Calculated properties

ordered Ga₀.₇₅Al₀.₂₅P₀.₂₅As₀.₇₅ [Amm2, No. 38] was studied in DD-r2SCANH, where its calculated electronic band gap equals 1.9 eV. Within HSE06+D3(BJ), TaWMo₂S₈ [P3m1, No. 156] is found to have a mean density of states in a window of roughly ±0.4 eV centred on EF of 0.149 states/eV per atom. Within r2SCAN + spin-orbit coupling, negative charge carriers (e⁻) in Ag₂BeSiSe₄ [I4̄, No. 82] is found to have a maximum PF/τ at 300 K of 1.8 ×10¹⁰ W/(m K² s), a maximum PF/τ at 600 K of 7.9 ×10¹⁰ W/(m K² s) and a maximum PF/τ at 900 K of 18 ×10¹⁰ W/(m K² s). Ba₂Zn₂Sn₃ [Cmcm, No. 63] was studied in r2SCAN meta-GGA, where its L* value equals 81, its CIELAB a* equals 0.00, its colour coordinate b* equals 3 and its chroma C* equals 3. Ru₂PtAl₃ [P4/mmm, No. 123] (at p = 10 GPa) was studied in HSE12, where its calculated electronic band gap equals 0.0 eV. Within r2SCAN meta-GGA, Y₄C₃ [I4̄3d, No. 220] (temp. 300 K) is found to have a κL of 3.9 W/m·K, a monoisotopic lattice thermal conductivity of 3.9 W/m·K, a lattice thermal conductivity including grain-boundary scattering (100 nm grains) of 3.4 W/m·K, a lattice thermal diffusivity of 1.9 mm²/s, a volumetric heat capacity at constant volume of 2.03 MJ/(m³ K) and a heat-capacity-weighted phonon–phonon linewidth in per cent of frequency of 2.2. Within r2SCAN meta-GGA, ScTaP₂ [R3m, No. 160] is found to have a L* value of 74, a CIELAB a* of 1, a colour coordinate b* of 6 and a chroma C* of 6. BaNi(CO₃)₂ [R3̄, No. 148] was studied in r2SCAN+U, where its B/G equals 2.90, its longitudinal speed of sound equals 5.41 km s⁻¹, its shear-wave speed cs equals 2.63 km s⁻¹, its Debye velocity equals 2.96 km s⁻¹, its characteristic Debye temperature Θ equals 381 K and its κ_min equals 1.1 W/m·K.